First-principles data

When LuMgAu [P-62m] is calculated with DFT-r2SCAN, the ΔHf is -0.70 eV atom⁻¹.